compound & symmetry & theory & remark & result \\
\hline
Al₂SeS & #164 & PBE+D3(BJ) & doubtful & volume of the conventional unit cell 183.4 Å³; number of formula units Z 2 \\
AgCu₂BiSe₄ & #42 & PET-OMat-S (machine-learned potential) & - & volume of the conventional unit cell (Z = 4) 819.8 Å³ \\
VRuCoSi₃ & #160 & HSE06 & - & volume of the conventional unit cell (hexagonal axes, 18 atoms) 248.5 Å³; volume per atom 13.81 Å³ \\
Sr₂CuIn₃ & #8 & r²SCAN & - & volume of the conventional unit cell 329.6 Å³; number of atoms in the cell 12; volume per atom 27.47 Å³ \\
ScPt₃B & #221 & PBE & - & volume of the conventional unit cell 77.01 Å³; number of formula units Z 1; volume per atom 15.40 Å³ \\
ReO3-type AlF₃ & - & BLYP & - & volume of the conventional unit cell 49.96 Å³; number of atoms in the cell 4 \\
CrB-type ZrSi & - & MACE-MPA-0 (machine-learned potential) & - & volume of the conventional unit cell 140.6 Å³; number of formula units Z 4 \\
La₂PtCu & #26 & r²SCAN & - & volume of the conventional unit cell (8 atoms) 201.0 Å³ \\
TiSi₃O₈ & #166 & MACE-MPA-0 (machine-learned potential) & - & volume of the conventional unit cell (hexagonal axes) 1366 Å³; number of atoms in the cell 72 \\
UPd₂Ge₂ & #139 & rVV10 & not the ground state & volume of the conventional unit cell (Z = 2) 189.8 Å³ \\
YGaGe & #109 & r2SCAN+rVV10 & - & volume of the conventional unit cell (12 atoms) 244.1 Å³ \\
HfGa₄ & #139 & PBE & - & volume of the conventional unit cell 357.2 Å³; number of atoms in the cell 20; volume per atom 17.86 Å³ \\
ordered Hf₀.₅Ti₀.₅Pd₂Al & #187 & r2SCAN+SOC & - & volume of the conventional unit cell 130.4 Å³; number of atoms in the cell 8 \\
SrZn2N2 & P-3m1 & r2SCAN+rVV10 & - & volume of the conventional unit cell (Z = 1) 66.82 Å³ \\
MgCd₆Se₆Te & #160 & LDA & - & volume of the conventional unit cell (hexagonal axes) 1184 Å³; number of atoms in the cell 42; volume per atom 28.20 Å³ \\
VIr₂Te₃Se₃ & #8 & PBEsol & - & volume of the conventional unit cell (18 atoms) 386.8 Å³ \\
Ga₂SnO₃ & #164 & r2SCAN+rVV10 & - & volume of the conventional unit cell (Z = 1) 97.14 Å³ \\
KInSe₂ & #115 & r²SCAN & - & volume of the conventional unit cell 139.0 Å³; number of atoms in the cell 4 \\
Ca₆As₂ON & #123 & r²SCAN & - & volume of the conventional unit cell (10 atoms) 208.2 Å³ \\
Cs2UF7 & P21/c & r2SCAN+rVV10 & - & volume of the conventional unit cell 809.2 Å³; number of formula units Z 4 \\
GaN & R-3m & PET-OMat-S (machine-learned potential) & - & volume of the conventional unit cell (hexagonal axes) 148.1 Å³; number of formula units Z 6 \\
VSiO₄ & #63 & r2SCAN+U & - & volume of the conventional unit cell 255.8 Å³; number of formula units Z 4 \\
Fe3Ni3Sb4 & P-1 & r2SCAN+rVV10 & - & volume of the conventional unit cell (20 atoms) 311.6 Å³ \\
AlBN₂ & #115 & r2SCAN+D3(BJ) & - & volume of the conventional unit cell 32.00 Å³; number of formula units Z 1 \\
CsKTeBr₄I₂ & #119 & PBEsol & - & volume of the conventional unit cell 673.6 Å³; number of atoms in the cell 18 \\
NiCoO3 & R-3 & r2SCAN+rVV10 & - & volume of the conventional unit cell (hexagonal axes, Z = 6) 259.8 Å³ \\
MgHgTe2 & Imma & PBEsol & - & volume of the conventional unit cell 855.6 Å³; number of atoms in the cell 32; volume per atom 26.74 Å³ \\
wurtzite CdTe & - & Stillinger-Weber (force field) & - & volume of the conventional unit cell (Z = 2) 135.9 Å³ \\
CsHgCl₃ & #62 & r²SCAN & - & volume of the conventional unit cell (20 atoms) 698.2 Å³ \\
Sn2GeSi3N8 & Cc & PBEsol & - & volume of the conventional unit cell (56 atoms) 711.9 Å³ \\
MgAg₂SnS₄ & #111 & AM05 & - & volume of the conventional unit cell (8 atoms) 190.1 Å³; volume per atom 23.76 Å³ \\
CaZn₃Se₄ & #215 & PBEsol & - & volume of the conventional unit cell 201.3 Å³; number of atoms in the cell 8; volume per atom 25.16 Å³ \\